{"formula": "Hf7TiO16", "sg": "P-1", "case": "at 600 K", "xc": "r²SCAN", "lattice thermal conductivity κL [W/(m K)]": 3.3, "isotopically pure κph [W/(m K)]": 3.3, "lattice thermal conductivity at a crystallite size of 100 nm [W/(m K)]": 2.9, "lattice contribution to the thermal diffusivity [mm²/s]": 0.97, "CV/V [MJ/(m³ K)]": 3.37, "Cv-weighted anharmonic phonon linewidth as % of frequency": 4.0}
{"formula": "β-SrSi2", "sg": "I41/amd", "xc": "HSE06 with spin–orbit coupling", "intrinsic carrier concentration at 300 K [per cm³]": 1.7e+21, "intrinsic carrier concentration at 600 K [per cm³]": 1.8e+21, "intrinsic carrier concentration at 900 K [per cm³]": 1.8e+21}
{"formula": "amorphous Hf35Ti34Sc31 oxide", "xc": "r²SCAN", "remark": "a learned potential made the glass", "static dielectric constant": 23.581}
{"formula": "β-(Al0.375Ga0.625)2O3/β-Al0.25In0.25Ga1.5O3 heterojunction on a (001) β-Ga2O3 substrate", "xc": "a dielectric-dependent hybrid with spin–orbit coupling", "barrier height for electrons going from the first layer to the second layer [eV]": -0.641, "computed Eg(first layer) [eV]": 5.71, "computed Eg(second layer) [eV]": 5.04}
{"formula": "manganese gallium protactinium oxide (MnGaPaO5)", "sg": "C2/c", "xc": "HSE06", "size of the largest magnetic moment inside any manganese atomic sphere [μ_B]": 3.96}
{"formula": "MnV3(PO4)6", "sg": "P1", "xc": "r2SCAN+U", "formation energy per atom [eV/atom]": -2.34}
{"formula": "film of MgAu (111) on ZrW2 (111)", "xc": "r2SCAN+rVV10", "work of separation per unit area [J m-2]": 3.68, "smallest cross-interface atomic separation [Å]": 2.74, "contact potential across the interface [eV]": -0.733}
{"formula": "RhLaBN", "sg": "P4/nmm", "xc": "r²SCAN", "nearest-neighbour bond length d(B–N) [Å]": 1.46, "nearest-neighbour bond length d(Rh–B) [Å]": 2.22, "nearest-neighbour bond length d(La–N) [Å]": 2.50}
{"formula": "nickel vanadium oxide (Ni2V2O7)", "sg": "P2_1/c", "xc": "r²SCAN", "modulus of rigidity [GPa]": 60, "Young's modulus E [GPa]": 154}
{"formula": "sodium tungsten oxide (Na6WO6)", "sg": "R-3", "xc": "r²SCAN", "computed minimum direct band gap with spin-orbit coupling [eV]": 3.41}
{"formula": "silver copper tantalum oxide (AgCu3Ta4O12)", "sg": "Im-3", "xc": "r²SCAN", "average Bader volume of Ag [Å3]": 15.4, "average Bader volume of Cu [Å3]": 11.1, "average Bader volume of Ta [Å3]": 9.1, "average Bader volume of O [Å3]": 11.4}
{"formula": "HgCs2B9Se9", "sg": "P-1", "xc": "r²SCAN", "second-order elastic constant C44 [GPa]": 4.8, "second-order elastic constant C55 [GPa]": 8.3, "second-order elastic constant C66 [GPa]": 5.1, "second-order elastic constant C14 [GPa]": 2.2, "second-order elastic constant C15 [GPa]": -2.3, "second-order elastic constant C16 [GPa]": 0.6}
{"formula": "barium tantalum oxide (Ba5Ta4O15)", "sg": "P-3m1", "case": "(0001) slab, Ba termination above 3 O", "xc": "r²SCAN", "occupied surface-state level above the bulk VBM [eV]": 0.14, "mean of the two principal surface stresses (tension positive) [N/m]": 0.1}
{"formula": "intermetallic Ba5InGa2", "sg": "I4/mcm", "xc": "r²SCAN", "magnetic moment on the indium atom [μ_B]": -0.27, "magnetic moment on the gallium atom [μ_B]": 0.03}
{"formula": "GaPSe2S2", "sg": "P1", "case": "at 600 K", "xc": "r2SCAN+rVV10", "percentage ratio of third-order to harmonic forces under classical thermal sampling": 22, "four-phonon share of heat-carrying phonon scattering in per cent": 18, "percentage contribution of tunneling to thermal conductivity": 3}
{"formula": "Li2TlAlSe4", "sg": "I-4", "case": "-2% biaxial strain in the (001) plane", "xc": "vdW-DF-C09", "E(ε) − E(0) [meV atom⁻¹]": 2.063, "mean biaxial stress (tension positive) [GPa]": -0.689}
{"formula": "strontium platinum oxide (Sr2Pt3O8)", "sg": "C2/m", "xc": "r²SCAN", "strontium electric field gradient (Vzz) [×10²¹ V/m²]": -8.62, "Sr quadrupolar asymmetry parameter ηQ": 0.04, "Sr NQCC (absolute value) [MHz]": 63.6, "highest nuclear quadrupole resonance frequency of strontium [MHz]": 10.6}
{"formula": "bismuth sulfide (Bi5S7)", "sg": "C2/m", "case": "point defect V_S (q = 0) (site 2 of 4), 36-atom simulation cell, S-rich chemical potentials", "xc": "r2SCAN+SOC", "remark": "doubtful: it includes the strain energy of another functional's geometry", "formation energy E_f [eV]": 0.94}
{"formula": "scandium gallium chromium oxide (ScGaCr2O6)", "sg": "R3", "xc": "r2SCAN+U", "phonon free energy Fph(50 K) [meV atom⁻¹]": 74, "phonon free energy Fph(100 K) [meV atom⁻¹]": 74, "phonon free energy Fph(200 K) [meV atom⁻¹]": 68, "phonon free energy Fph(298 K) [meV atom⁻¹]": 56, "phonon free energy Fph(600 K) [meV atom⁻¹]": -15, "phonon free energy Fph(1000 K) [meV atom⁻¹]": -165}
{"formula": "scandium nickel phosphide (ScNiP)", "sg": "Pnma", "case": "electrons", "xc": "r2SCAN with spin–orbit coupling", "remark": "The undoped crystal's own electrons and holes change the coefficient by 10 μV/K or more up to 10²⁰ per cm³ at 300 K, up to 10²¹ at 600 K and up to 10²¹ at 900 K, and the second set's often at heavier doping and lower temperature too. Those values hang on the overlap, and on giving electrons and holes the same relaxation time. r2SCAN can close a real gap. HSE06 gives these bands no gap", "thermopower S with 1e+18 carriers/cm³ at 300 K [μV K⁻¹]": -37, "thermopower S with 1e+19 carriers/cm³ at 300 K [μV K⁻¹]": -42, "thermopower S with 1e+20 carriers/cm³ at 300 K [μV K⁻¹]": -70, "thermopower S with 1e+21 carriers/cm³ at 300 K [μV K⁻¹]": -64}
{"formula": "intermetallic Sc3ZrAu4", "sg": "R-3m", "xc": "r²SCAN", "imaginary part of the interband dielectric function at 0.5 eV": 76, "imaginary part of the interband dielectric function at 0.75 eV": 38, "imaginary part of the interband dielectric function at 1 eV": 17, "imaginary part of the interband dielectric function at 1.25 eV": 11, "imaginary part of the interband dielectric function at 1.5 eV": 9.1, "imaginary part of the interband dielectric function at 2 eV": 6.2}
{"formula": "HgAg2SiSe4", "sg": "I-42m", "xc": "HSE06 with spin–orbit coupling", "σ/τ (undoped, 600 K) [×10¹⁸ per Ω m s]": 0.00070, "σ/τ (undoped, 900 K) [×10¹⁸ per Ω m s]": 0.027}
{"formula": "barium aluminum niobium oxide (BaAlNbO5)", "sg": "C2/c", "case": "point defect V_Ba", "xc": "r2SCAN with HSE06 band edges", "emission bandwidth at 300 K for electron capture by a center of charge -1 [eV]": 0.70}
{"formula": "strontium palladium copper silicide (Sr2PdCu6Si)", "sg": "R-3m", "xc": "r²SCAN", "free-carrier plasma energy without interband screening [eV]": 3.78, "unscreened plasma energy (minimum over polarisation directions) [eV]": 2.72, "lowest-energy plasmon [eV]": 9.64, "−Re(ε)/Im(ε) at a wavelength of 633 nm": 0.53, "αs (opaque sample) [%]": 39, "visible transmittance T_vis at a film thickness of 10 nm [%]": 32}
{"formula": "calcium copper germanide (CaCuGe3)", "sg": "P2/m", "xc": "r²SCAN", "plasma energy ħω_p [eV]": 3.81, "vF,rms [×10⁵ m/s]": 6.25, "resistivity–mean free path product (ρλ) [×10⁻¹⁶ Ω m²]": 23.1, "lowest Drude plasma frequency [eV]": 2.10, "ħω_p (max) [eV]": 4.57, "ρλ product along the best axis [×10⁻¹⁶ Ω m²]": 17.1}
{"formula": "sodium lithium rhenium chloride (NaLiReCl6)", "sg": "P-31c", "xc": "HSE06", "computed minimum direct energy gap [eV]": 3.05}
{"formula": "non-crystalline O66.67Ge33.33", "case": "point defect Nb_Ge", "xc": "HSE06", "remark": "this method missed its lab check; a learned potential made the glass; only 2 of 6 sites gave a value", "standard deviation of the vertical +1 → 0 trap level above the valence band edge, taken over sites [eV]": 0.03}
{"formula": "Sr2I3Br", "sg": "C2/m", "xc": "r2SCAN+rVV10", "formation energy per atom [eV/atom]": -2.05}
{"formula": "AlTeS", "sg": "P21/c", "case": "+1.5% shear strain between [010] and [001]", "xc": "r²SCAN", "mean nearest-neighbor separation [Å]": 2.483, "distance from sulfur to the closest atom in its first coordination shell [Å]": 2.411, "maximum first-shell bond length around sulfur [Å]": 2.425}
{"formula": "lithium scandium tin germanide (Li3Sc3SnGe2)", "sg": "P-62m", "xc": "r²SCAN", "3d-projected electron count per Sc site in the occupied bands": 1.8, "band center ε_3d − EF of occupied Sc states [eV]": -1.78, "5s-projected electron count per Sn site in the occupied bands": 1.4, "band center ε_5s − EF of occupied Sn states [eV]": -7.56, "5p-projected electron count per Sn site in the occupied bands": 3.8, "band center ε_5p − EF of occupied Sn states [eV]": -1.99}
{"formula": "AuLaOSe", "sg": "Cmme", "xc": "r²SCAN", "electron density-of-states effective mass [m0]": 1.6, "effective conduction band density of states (300 K) [per cm³]": 5e+19, "energy separation between the two lowest conduction bands [eV]": 0.64, "effective hole mass [m0]": 0.38, "effective hole mass for density of states calculations [m0]": 0.48, "effective density of states for holes at T = 300 K [per cm³]": 8.3e+18}
{"formula": "intermetallic Ti4MoIn3", "sg": "P4/mmm", "xc": "r²SCAN", "molybdenum electric field gradient (Vzz) [×10²¹ V/m²]": 12.6, "Mo quadrupolar asymmetry parameter ηQ": 0.00, "Mo NQCC (absolute value) [MHz]": 6.73, "highest nuclear quadrupole resonance frequency of molybdenum [MHz]": 2.02}